Calculated properties

- Ca2Al6O11 in C2/m, (110) surface: r2SCAN meta-GGA surface ionization potential (IP) 5.83 eV
- CdI2-type VCl2 in #164, (0001) surface, outermost layer Cl, subsurface V, from the bulk band edges: r²SCAN+U+rVV10 surface ionization potential (IP) 6.00 eV
- C26H26O2N10S14 in #2, (011) surface: r²SCAN+rVV10 surface ionization potential (IP) 4.23 eV
- O4 V1 Zn2 in #12, (100) surface, 10.2 Å film: r2SCAN meta-GGA surface ionization potential (IP) 5.14 eV